Calculated properties

HfPt5Si [#123] by r²SCAN → D_calc 17.60 g/cm^3, E_hull (compound itself excluded from the hull) 183 meV/atom, E_coh 6.49 eV per atom, density of states at the Fermi level 0.17 per eV per atom
PdP [Pnma], no spin by r2SCAN+rVV10 → D_calc 7.86 g/cm^3, E_coh 4.27 eV per atom, density of states at the Fermi level 0.322 per eV per atom
ordered Mg0.5Hg0.5Te [#115] by r2SCAN and r2SCAN+rVV10 (remark: signs depend on the cell's orientation) → linear electrooptic coefficient r51 (electronic only) 5.68 pm/V, linear electrooptic coefficient r13 (electronic only) 5.31 pm/V
B3 BeS, +2% isotropic strain within the (110) plane by r²SCAN (remark: without LO-TO splitting) → top zone-centre optical mode 553 cm^-1
FeOSe [P21/c] by HSE → high-frequency dielectric constant 8.41, RI 2.90, birefringence δ 0.489, electronic zero-frequency reflectivity R(0) 0.237, electronic contribution to the polarizability 7.25 Å³ per formula unit
BaAgSbSe3 [#15] by r2SCAN+rVV10 → conduction-band effective mass at 9° from the a axis 0.39 m0, effective mass of electrons along the crystallographic b axis 0.78 m0, electron effective mass along a direction 9° from the reciprocal axis c* 1.7 m0
BaPt2S3 [#92] by r²SCAN (remark: without LO-TO splitting) → top zone-centre optical mode 445 cm^-1
Pt(Te1−xSex)2 (x = 0.26) [#164], random solid solution by r2SCAN+rVV10 → mixing enthalpy ΔH_mix 17.1 meV/atom, enthalpic interaction parameter 0.134 eV per shared site, D_calc 9.81 g/cm^3, departure of the cell volume from Vegard's law (positive if larger) 0.1 %